DFT results

Q: What does PET-OMat-S (machine-learned potential) give for VO<sub>2</sub> (vanadium dioxide) (space group Fm-3m)?
A: The frequency of the lowest Γ-point optical mode (negative values denote imaginary frequencies) is 343.7 1/cm.